dielectric-dependent PBE0 predicts that amorphous Lu0.7Ba0.3O1.35/4H-SiC (remark: a learned potential made the glass) has a theoretical insulator bandgap Eg of 5.299 eV.

r2SCAN+rVV10 gives ZrPaI6 (P-31m) a size of the spin moment per protactinium atom with spin-orbit interaction included of 1.17 μ_B.